DFT results

Q: What does MACE-MPA-0 (machine-learned potential) give for LaLuY2O6 (P3m1)?
A: The unit cell volume is 142.2 Å³, the number of atoms in the cell is 10 and the volume per atom is 14.22 Å³.